Simulation summary

Sr2EuBiO3 in #5 | r²SCAN+rVV10 | unit cell volume (Z = 2) 387.4 Å³
Cs3RbS2 in P-4m2 | optB88-vdW | unit cell volume 257.2 Å³ | number of formula units Z 1
Sr2ZnGe2OSe6 in P-421m | r²SCAN+rVV10 | conventional cell volume 614.6 Å³ | number of formula units Z 2 | volume per atom 25.61 Å³
ScGaAl2N4 in #156 | PET-OMat-S (machine-learned potential) | cell volume V (8 atoms) 95.11 Å³ | volume per atom 11.89 Å³
Na3FeO4 in Pmn21 | r²SCAN+U | unit cell volume 229.0 Å³ | number of atoms in the cell 16 | volume per atom 14.31 Å³
Ge4Se3S in #2 | r²SCAN+rVV10 | unit cell volume (16 atoms) 368.5 Å³
Ti2AlN MAX phase | r2SCAN | volume of the unit cell (8 atoms) 104.6 Å³
BAl5As6 in #25 | PBEsol | conventional cell volume 254.8 Å³ | number of formula units Z 1
Lu8O8H3F5 in #160 | PBEsol | volume of the conventional unit cell (hexagonal axes, 72 atoms) 867.9 Å³
antifluorite Na2S in #225 | rVV10 | unit cell volume 277.2 Å³ | number of formula units Z 4
Ge3Si3N8 in #6 | PET-MAD-S 1.6 (machine-learned potential) | unit cell volume 158.3 Å³ | number of atoms in the cell 14
CdSe in #225 | PBE | cell volume (8 atoms) 189.4 Å³
MgCdO2 in C2/c | r2SCAN | unit cell volume 187.7 Å³ | number of atoms in the cell 16
ScPdZnGa in #216 | r2SCAN | cell volume V (Z = 4) 254.2 Å³
trigonal Li2ZrF6 | BLYP | unit-cell volume 105.9 Å³ | number of atoms in the cell 9 | volume per atom 11.77 Å³
TaMo2S6 in #193 | r2SCAN | volume of the conventional unit cell (18 atoms) 345.8 Å³
ScNi2Pt2Au in #44 | PBEsol | conventional cell volume (12 atoms) 176.2 Å³ | volume per atom 14.68 Å³
LiMn2Cr2O8 in #44 | r2SCAN | cell volume V (Z = 2) 269.9 Å³
MgAt2 in #122 | HSE06 | volume of the conventional unit cell 578.3 Å³ | number of atoms in the cell 12
SnS2 in #227 | PBEsol | conventional cell volume (48 atoms) 1112 Å³
FePt4Zn in #123 | SevenNet-l3i5 (machine-learned potential) | unit cell volume (6 atoms) 86.62 Å³ | volume per atom 14.44 Å³
ZnF2 in #225 | PBE | unit cell volume (Z = 4) 130.5 Å³
GeSi5C6 in #156 | PBEsol | unit cell volume 127.0 Å³ | number of formula units Z 1
MgSnP2O8 in #12 | SevenNet-0 (machine-learned potential) | unit cell volume 286.5 Å³ | number of formula units Z 2